Compound & Space group & Functional & Calculated E$_{gap}$ [eV] \\
\hline
PdCuGa$_{2}$ & Fm$\bar{3}$m & rSCAN & 0.0 \\